Computed values

At the HSE06+SOC level, electron carriers in ZnBeSe2 in Cm shows a Seebeck coefficient at 600 K (doping 1e+18 per cm³) of -570 μV/K, a Seebeck coefficient at 600 K (doping 1e+19 per cm³) of -374 μV/K, a Seebeck coefficient at 600 K (doping 1e+20 per cm³) of -194 μV/K and a Seebeck coefficient at 600 K (doping 1e+21 per cm³) of -60 μV/K.
According to HSE06+SOC, holes in the valence band of ordered Mg0.5Hg0.5S in P-4m2 has a Seebeck coefficient at 600 K (doping 1e+18 per cm³) of 686 μV/K, a Seebeck coefficient at 600 K (doping 1e+19 per cm³) of 488 μV/K, a Seebeck coefficient at 600 K (doping 1e+20 per cm³) of 296 μV/K and a Seebeck coefficient at 600 K (doping 1e+21 per cm³) of 138 μV/K.
According to HSE06+SOC, electron carriers in LiSrTa2O6(OH) in Ama2 has a Seebeck coefficient at 600 K (doping 1e+18 per cm³) of -537 μV/K, a Seebeck coefficient at 600 K (doping 1e+19 per cm³) of -338 μV/K and a Seebeck coefficient at 600 K (doping 1e+20 per cm³) of -143 μV/K.
According to HSE06+SOC, holes in TlBF4 in Pnma (remark: The holes are so heavy that they may hop rather than move in bands, which the calculation assumes) has a Seebeck coefficient at 600 K (doping 1e+18 per cm³) of 841 μV/K, a Seebeck coefficient at 600 K (doping 1e+19 per cm³) of 643 μV/K, a Seebeck coefficient at 600 K (doping 1e+20 per cm³) of 445 μV/K and a Seebeck coefficient at 600 K (doping 1e+21 per cm³) of 252 μV/K.
According to r2SCAN+SOC, holes in MgAl2Te4 in I-4 has a Seebeck coefficient at 600 K (doping 1e+18 per cm³) of 649 μV/K, a Seebeck coefficient at 600 K (doping 1e+19 per cm³) of 451 μV/K, a Seebeck coefficient at 600 K (doping 1e+20 per cm³) of 258 μV/K and a Seebeck coefficient at 600 K (doping 1e+21 per cm³) of 102 μV/K.
At the HSE06+SOC level, holes in the valence band of Ba2Mg2Sb3 in C2/m shows a Seebeck coefficient at 600 K (doping 1e+18 per cm³) of 537 μV/K, a Seebeck coefficient at 600 K (doping 1e+19 per cm³) of 359 μV/K and a Seebeck coefficient at 600 K (doping 1e+20 per cm³) of 163 μV/K.
According to HSE06+SOC, holes in K2ZrO3 in Pnma has a Seebeck coefficient at 600 K (doping 1e+18 per cm³) of 750 μV/K, a Seebeck coefficient at 600 K (doping 1e+19 per cm³) of 552 μV/K, a Seebeck coefficient at 600 K (doping 1e+20 per cm³) of 354 μV/K and a Seebeck coefficient at 600 K (doping 1e+21 per cm³) of 165 μV/K.
According to r2SCAN+SOC, electrons in CdGaSbS in R3m (remark: The undoped crystal's own electrons and holes change the coefficient by 10 μV/K or more up to 10¹⁸ per cm³ at 600 K and up to 10¹⁸ at 900 K, and the second set's often at heavier doping and lower temperature too. Those values hang on the gap, and on giving electrons and holes the same relaxation time. r2SCAN usually makes a gap too narrow. HSE06 gives these bands a gap of 0.68 eV) has a Seebeck coefficient at 600 K (doping 1e+18 per cm³) of -299 μV/K, a Seebeck coefficient at 600 K (doping 1e+19 per cm³) of -156 μV/K and a Seebeck coefficient at 600 K (doping 1e+20 per cm³) of -56 μV/K.
According to r2SCAN+SOC, electrons in LaAgMo2O8 in I-4 has a Seebeck coefficient at 600 K (doping 1e+18 per cm³) of -700 μV/K, a Seebeck coefficient at 600 K (doping 1e+19 per cm³) of -501 μV/K, a Seebeck coefficient at 600 K (doping 1e+20 per cm³) of -304 μV/K and a Seebeck coefficient at 600 K (doping 1e+21 per cm³) of -115 μV/K.
According to r2SCAN+SOC, electrons in CaTi(SO4)3 in R3c (remark: The electrons are so heavy that they may hop rather than move in bands, which the calculation assumes) has a Seebeck coefficient at 600 K (doping 1e+18 per cm³) of -791 μV/K, a Seebeck coefficient at 600 K (doping 1e+19 per cm³) of -592 μV/K, a Seebeck coefficient at 600 K (doping 1e+20 per cm³) of -394 μV/K and a Seebeck coefficient at 600 K (doping 1e+21 per cm³) of -193 μV/K.
At the r2SCAN+SOC level, holes in the valence band of SrCuSF in P4/nmm shows a Seebeck coefficient at 600 K (doping 1e+18 per cm³) of 721 μV/K, a Seebeck coefficient at 600 K (doping 1e+19 per cm³) of 523 μV/K, a Seebeck coefficient at 600 K (doping 1e+20 per cm³) of 325 μV/K and a Seebeck coefficient at 600 K (doping 1e+21 per cm³) of 130 μV/K.
At the HSE06+SOC level, electron carriers in AgAlSeS in I212121 shows a Seebeck coefficient at 600 K (doping 1e+18 per cm³) of -384 μV/K, a Seebeck coefficient at 600 K (doping 1e+19 per cm³) of -196 μV/K and a Seebeck coefficient at 600 K (doping 1e+20 per cm³) of -63 μV/K.